Simulation summary

Task: estimate the r2SCAN result for cubic antiperovskite Mg3PN.
Answer: unit cell volume 71.55 Å³ and number of atoms in the cell 5

Task: estimate the PET-OMAD-S (machine-learned potential) result for fcc Ir [Fm-3m].
Answer: unit cell volume (4 atoms) 56.14 Å³

Q: What does PBEsol give for orthorhombic KH3Se2O6 [Pbcn, #60]?
A: The unit cell volume (Z = 4) is 633.6 Å³.

Task: estimate the r2SCAN result for monoclinic Np2Fr2O7 [C2/m, #12].
Answer: unit cell volume 442.4 Å³, number of formula units Z 2 and volume per atom 20.11 Å³

Q: What does r²SCANh give for hexagonal Hf3GaN2 [P63/mmc, #194]?
A: The unit cell volume is 168.6 Å³, the number of formula units Z is 2 and the volume per atom is 14.05 Å³.

Q: What does LDA give for RbLi2AsBr6 [R-3]?
A: The unit cell volume (hexagonal axes) is 886.6 Å³ and the number of atoms in the cell is 30.

Q: What does r²SCAN+rVV10 give for monoclinic PtHfS4 [P2/m, #10]?
A: The unit cell volume (6 atoms) is 123.6 Å³.

Q: What does r2SCAN give for orthorhombic CoSr2Se4 [Pbcm, #57]?
A: The unit cell volume is 726.9 Å³ and the number of atoms in the cell is 28.

Task: estimate the PBEsol result for rhombohedral HfSiC2 [R3m, #160].
Answer: unit cell volume (hexagonal axes) 621.4 Å³, number of atoms in the cell 48 and volume per atom 12.95 Å³

Q: What does r2SCAN give for trigonal CsAsTeO6 [P312, #149]?
A: The unit cell volume is 150.6 Å³ and the number of formula units Z is 1.

Task: estimate the r2SCAN result for rhombohedral GaAl3Ni3 [R-3m, #166].
Answer: unit cell volume (hexagonal axes) 275.4 Å³ and number of atoms in the cell 21

Task: estimate the SCAN+rVV10 result for hexagonal PdTiSi [P-62m, #189].
Answer: unit cell volume 130.4 Å³ and number of atoms in the cell 9

Task: estimate the PBEsol result for cubic GaNi2Ru [Fm-3m, #225].
Answer: unit cell volume 192.7 Å³ and number of atoms in the cell 16

Task: estimate the PBEsol result for YScRh2Te2 [P-4m2].
Answer: unit cell volume 127.4 Å³ and number of atoms in the cell 6

Q: What does r2SCAN give for monoclinic ordered Ta0.5Nb3.5CN [Pm, #6]?
A: The unit cell volume is 166.3 Å³ and the number of atoms in the cell is 12.

Q: What does PBEsol give for ScAl2N3 [Immm]?
A: The unit cell volume (12 atoms) is 111.9 Å³.

Q: What does CHGNet 0.3.0 (machine-learned potential) give for tetragonal CuUSb2 [P4/nmm, #129]?
A: The unit cell volume is 179.4 Å³ and the number of atoms in the cell is 8.

Task: estimate the MACE-MPA-0 (machine-learned potential) result for Hf2ZrSnO8 [Immm].
Answer: unit cell volume (Z = 2) 309.4 Å³

Q: What does PBEsol give for Co4CuIn3 [P3m1]?
A: The unit cell volume (8 atoms) is 116.2 Å³.

Q: What does rev-vdW-DF2 give for trigonal ReTiSe4 [P-3m1, #164]?
A: The unit cell volume is 255.1 Å³, the number of atoms in the cell is 12 and the volume per atom is 21.26 Å³.

Q: What does r²SCAN+rVV10 give for trigonal SnPbBa [P-3m1, #164]?
A: The unit cell volume (Z = 2) is 217.2 Å³ and the volume per atom is 36.20 Å³.

Q: What does rev-vdW-DF2 give for rhombohedral GeSb2Se4 [R3m, #160]?
A: The unit cell volume (hexagonal axes) is 545.9 Å³, the number of formula units Z is 3 and the volume per atom is 25.99 Å³.

Q: What does r²SCAN+rVV10 give for tetragonal Cd9Te7Se2 [P-4m2, #115]?
A: The unit cell volume is 2393 Å³ and the number of formula units Z is 4.

Task: estimate the PBEsol result for orthorhombic NiPdSi2 [Pmn21, #31].
Answer: unit cell volume (8 atoms) 105.9 Å³